Simulation summary

ScAl₂Ga₂N₅ (space group #119), +1% biaxial strain in the (001) plane, other dimensions held by DFT-PBEsol → calculated minimum direct energy gap 2.475 eV
SrMg₂Sb₂O₈ (space group #147) by DSH → calculated minimum direct energy gap 6.450 eV
HI₃ (space group #11) by ωB97X → calculated minimum direct energy gap 5.913 eV, median photon energy hν for optical transitions 11.47 eV
Sc2In2AlN5 (space group R3m) by TASK → calculated minimum direct energy gap 3.364 eV
Cu₂SO₃ (space group #14), -0.8% biaxial strain in the (010) plane by DFT-HSE06 → calculated minimum direct energy gap 3.364 eV, median photon energy hν for optical transitions 8.389 eV
Zr₂HfS₂Se₄ (space group #156), -1.5% biaxial strain in the (0001) plane by r²SCAN+rVV10 → calculated minimum direct energy gap 1.171 eV
ordered AgBr₀.₅Cl₀.₅ (space group #65), on the lattice of Na2BrCl by DD-r²SCANH → calculated minimum direct energy gap 4.099 eV
Zr₄Pt₄SnGeSi₂ (space group #6), -1.2% uniaxial strain along [001] by GW (G₀W₀@r²SCAN) → calculated minimum direct energy gap 1.543 eV
Li₂BaNb₂O₇ (space group #139) by SCAN → calculated minimum direct energy gap 2.226 eV
AsF₄ (space group #1) by r²SCAN+D3(BJ) → calculated minimum direct energy gap 5.757 eV
ScCd₃AlO₆ (space group #160) by r²SCANh → calculated minimum direct energy gap 1.992 eV
AlIn₃GeO₈ (space group #8), on the lattice of AlGa3GeO8 by DFT-r2SCAN → calculated minimum direct energy gap 2.757 eV